a Bi2Te2S(0001) slab (R-3m) was studied in band alignment (HSE06, as a correction to r2SCAN+rVV10), where its limiting barrier from rutile TiO2 by HSE06 equals -3.45 eV, its barrier for holes from rutile TiO2 by HSE06 equals -3.45 eV and its barrier for electrons from rutile TiO2 by HSE06 at the most stable face equals 0.50 eV.

LaAuSi3 (I4mm) was studied in r²SCAN, where its resistivity times mean free path along worst axis equals 33.0 ×10⁻¹⁶ Ω m².